[SevenNet-0 (machine-learned potential)] CsIF2 [#166]: cell volume (hexagonal axes, 12 atoms) = 337.2 Å³
[DFT-r2SCAN] Cs2Pb2ClBr5 [#42]: unit cell volume = 1578 Å³, number of formula units Z = 4, volume per atom = 39.44 Å³
[DFT-r2SCAN] TlInS2-III [#194]: cell volume (8 atoms) = 193.3 Å³
[DFT-r2SCAN] BaFe2O4 [#173]: unit cell volume = 891.5 Å³, number of atoms in the cell = 56, volume per atom = 15.92 Å³
[DFT-PBEsol] SrPdBi2O6 [#146]: unit-cell volume (hexagonal axes) = 442.8 Å³, number of formula units Z = 3
[HISS] RuRh2Ga3 [P4/mmm]: cell volume V (Z = 1) = 79.36 Å³
[vdW-DF-cx] Sr2BiTaO6 [#148]: cell volume V (hexagonal axes, Z = 3) = 445.8 Å³
[PET-OMat-S (machine-learned potential)] TaAuAl [#129]: unit cell volume (6 atoms) = 104.3 Å³
[MACE-MPA-0 (machine-learned potential)] C40 VSi2: unit cell volume (9 atoms) = 113.6 Å³
[r²SCAN+U] Cs3YFe2O6 [P-3m1]: cell volume V (Z = 1) = 260.5 Å³
[HSEsol] Gd6TeO12 [#148]: unit-cell volume (hexagonal axes, Z = 3) = 788.6 Å³, volume per atom = 13.83 Å³
[MACE-MPA-0 (machine-learned potential)] Ag2Cr3Se5STe [P31m]: cell volume V = 236.6 Å³, number of atoms in the cell = 12
[DFT-PBEsol] Zr4ZnCdC [#2]: unit-cell volume = 259.2 Å³, number of formula units Z = 2
[PET-OMat-S (machine-learned potential)] Fe2Co2Pt5Au3 [Cm]: volume of the unit cell = 359.8 Å³, number of formula units Z = 2
[optB88-vdW] Nb2W3 [#139]: unit-cell volume = 168.5 Å³, number of formula units Z = 2, volume per atom = 16.85 Å³
[DFT-r2SCAN] Co3GeSi2 [#191]: unit cell volume (6 atoms) = 75.54 Å³